Simulation summary

Within r2SCAN+rVV10 with HSE06 band edges, P on N's site in C15H15NSe2 (P-1) is found to have a zero-phonon line for hole capture in charge state -1 of 3.40 eV, a dFC (hole capture, initial charge state -1) of 1.42 eV, an average phonon energy ⟨ħω⟩ for hole trapping at a defect of charge -1 of 25 meV, a lower bound to the Huang-Rhys S factor for hole capture at a centre in charge state -1 of 56.9, a classical activation energy for non-radiative capture of a hole by the defect with charge -1 of 0.69 eV and a luminescence band maximum for radiative capture of a hole by the defect with charge -1 of 1.98 eV.
Se-site F (FSe) in α-BaCu2Se2 (4c site (0.34, 0.25, 0.46)) was studied in r2SCAN with HSE06 band edges, where its zero-phonon line for hole capture in charge state -1 equals 1.18 eV, its dFC (hole capture, initial charge state -1) equals 0.35 eV, its average phonon energy ⟨ħω⟩ for hole trapping at a defect of charge -1 equals 18 meV, its lower bound to the Huang-Rhys S factor for hole capture at a centre in charge state -1 equals 19.7, its classical activation energy for non-radiative capture of a hole by the defect with charge -1 equals 0.48 eV and its luminescence band maximum for radiative capture of a hole by the defect with charge -1 equals 0.82 eV.